First-principles data

Within LDA+U, spinel Cr₂MnS₄ (Fd3̄m, no. 227) (remark: not the ground state) is found to have a unit cell volume of 1011 Å³, a number of atoms in the cell of 56 and a volume per atom of 18.06 Å³.
KHS (P2₁/m, no. 11) was studied in r²SCAN, where its unit cell volume equals 138.8 Å³ and its number of formula units Z equals 2.